Crystal & Space group & Case & Theory & Remark & Density of states within about 0.2 eV of the Fermi energy [states/eV per atom] \\
\hline
Sr4ZnIn3 & P4/mmm & (110) surface, 5.6 Å film & HSE06 & doubtful & 0.606 \\